First-principles data

orthorhombic Ba$_2$MgAs$_2$ (Cmc2$_1$) by r2SCAN + SOC (remark: The undoped crystal's own electrons and holes change the coefficient by 10 μV/K or more up to 10¹⁸ per cm³ at 900 K, and the second set's often at heavier doping and lower temperature too. Those values hang on the gap, and on giving electrons and holes the same relaxation time. r2SCAN usually makes a gap too narrow. HSE06 gives these bands a gap of 1.40 eV) -> thermopower S (undoped, a direction, 600 K) -355 uV/K, thermopower S (undoped, a direction, 900 K) -313 uV/K, Seebeck coefficient along b at zero doping and T = 600 K -174 uV/K, Seebeck coefficient along b at zero doping and T = 900 K -127 uV/K, intrinsic Seebeck coefficient along the c axis at 600 K -338 uV/K, intrinsic Seebeck coefficient along the c axis at 900 K -326 uV/K
In(SeO3)(OH) (P-1), interstitial H, in the growth that favours it most by r2SCAN with HSE06 band edges -> defect formation energy at mid-gap 0.82 eV